Calculated properties

At the r²SCAN+rVV10 level, tetragonal Hg₂PaCl₅ in #139 shows a magnetic moment on the protactinium atom of 0.55 Bohr magnetons.
At the r²SCAN + spin-orbit coupling level, hole-type charge carriers in orthorhombic SrCaMgAs₂ in #36 shows a maximum S²σ/τ at 600 K for abs(S) ≥ 100 μV/K of 9.5 ×10¹⁰ W/(m K² s).
At the HSE06 level, monoclinic AuAsTe in #8 shows a calculated band gap E_g of 0.00 eV.
According to HSEsol, the (10-10) surface of hexagonal Hf₃Pt₂NiAl₃ in #189 (18.3 Å film) has a calculated band gap E_g of 0.00 eV.